First-principles data

When PaGe3 [Pm-3m] is calculated with r2SCAN, the nearest-neighbour Pa–Ge distance is 3.01 Å.
We ran r2SCAN+rVV10 on Na3Y2ScSe6 [#12] and found that its nearest-neighbour Sc–Se distance is 2.74 Å, its nearest-neighbour Y–Se distance is 2.85 Å and its nearest-neighbour Na–Se distance is 2.95 Å.
We ran r2SCAN+U+rVV10 on HgMnBr5 [P-1] and found that its nearest-neighbour Mn–Br distance is 2.47 Å and its nearest-neighbour Hg–Br distance is 2.65 Å.
We ran r2SCAN on Pr2Mn2O3Se2 [#139] and found that its nearest-neighbour Mn–O distance is 2.04 Å, its nearest-neighbour Pr–O distance is 2.37 Å and its nearest-neighbour Mn–Se distance is 2.80 Å.
We ran r2SCAN+rVV10 on Sr2GeI6 [#166] and found that its nearest-neighbour Ge–I distance is 3.08 Å and its nearest-neighbour Sr–I distance is 3.25 Å.
When Cs3Na2LaBr9 [#164] is calculated with r2SCAN+rVV10, the nearest-neighbour Na–Br distance is 2.82 Å, the nearest-neighbour La–Br distance is 2.89 Å and the nearest-neighbour Cs–Br distance is 3.97 Å.
When CsCrO3Cl [Pnma] is calculated with r2SCAN, the nearest-neighbour Cr–O distance is 1.60 Å, the nearest-neighbour Cr–Cl distance is 2.18 Å and the nearest-neighbour Cs–O distance is 3.22 Å.
When La2GdMg3Rh2Pt [Amm2] is calculated with r2SCAN, the nearest-neighbour Mg–Pt distance is 2.70 Å, the nearest-neighbour Mg–Rh distance is 2.87 Å, the nearest-neighbour La–Rh distance is 3.00 Å and the nearest-neighbour Gd–Pt distance is 3.02 Å.